Ba<sub>6</sub>IrO<sub>2</sub> (C2/c) by r²SCAN+rVV10 => EFG tensor eigenvalue V<sub>zz</sub> for O 1.31 ×10²¹ V/m², quadrupole asymmetry parameter for oxygen 0.82, absolute value of eQV_zz/h at the oxygen nucleus 0.811 MHz, highest ν<sub>NQR</sub>(O) 0.221 MHz
Ba<sub>3</sub>SiS<sub>4</sub>O (R3m) by r²SCAN => electron band mass 0.73 m₀
Nb<sub>3</sub>CrFe<sub>2</sub>C (Fd-3m), double counting: fixed, bands: pbesol, kelvin: 600 by PBEsol+DMFT at 600 K with a fixed double counting => share of the density of states projected onto magnetic ions at the poorer gap edge in dynamical mean-field theory (0 if there is no gap or a wide band sets it) 0.00 %
Tl3CdNp2O9 (P-3m1) by HSE => theoretical direct band gap 1.80 eV
NaLi<sub>2</sub>AsI<sub>6</sub> (R3) by r²SCAN+rVV10 shifted to the HSE06 gap => absorption threshold for vertical transitions at α = 1 μm⁻¹ 3.11 eV, theoretical absorption onset relative to the band gap 0.01 eV, absorption threshold for vertical transitions at α = 10 μm⁻¹ 3.18 eV, absorption coefficient at 589 nm from direct transitions 0.00 per μm, ideal solar cell efficiency η (thickness L = 0.5 μm, direct absorption) 3.3 %
VN<sub>3</sub>S<sub>2</sub>Cl<sub>2</sub> (P-1) by r²SCAN+rVV10 => shortest N–S distance 1.58 Å, shortest V–N distance 1.72 Å, shortest V–Cl distance 2.25 Å
SrCu<sub>2</sub>Al<sub>3</sub> (P6/mmm) by r²SCAN => rms electron velocity at the Fermi level 8.57 10⁵ m/s, intraband plasma frequency for a-axis polarisation 5.32 eV, plasma energy along the b direction 5.32 eV, ω<sub>p</sub>,c 5.28 eV
K<sub>2</sub>CaPbF<sub>6</sub> (P2<sub>1</sub>/c) by r²SCAN => EFG tensor eigenvalue V<sub>zz</sub> for K -1.41 ×10²¹ V/m², quadrupole asymmetry parameter for potassium 0.67, absolute value of eQV_zz/h at the potassium nucleus 2.05 MHz, highest ν<sub>NQR</sub>(K) 1.10 MHz, EFG tensor eigenvalue V<sub>zz</sub> for Ca 0.67 ×10²¹ V/m², quadrupole asymmetry parameter for calcium 0.44